NaLiCdGeO4 (space group Pc) by r2SCAN -> conventional cell volume 207.2 Å³, number of formula units Z 2
iron cobalt germanide (Fe5Co6Ge) (space group Immm) by PBEsol -> conventional cell volume (Z = 2) 265.9 Å³, volume per atom 11.08 Å³
HgSO4 (space group Pmn2_1) by r2SCAN -> conventional cell volume 154.2 Å³, number of atoms in the cell 12, volume per atom 12.85 Å³
iron chromium oxide (Fe2Cr4O15) (space group P1) by r2SCAN+U+rVV10 -> conventional cell volume 309.1 Å³, number of atoms in the cell 21